Computed values

When C₁₄H₃₀N₈O₄Pt [P1̄] is calculated with r²SCAN+rVV10, the bulk over shear modulus is 2.21, the longitudinal sound speed is 3.72 km/s, the transverse sound speed is 1.98 km/s, the mean sound speed is 2.21 km/s, the Debye temperature is 330 K and the minimum lattice thermal conductivity is 1.1 W/(m K).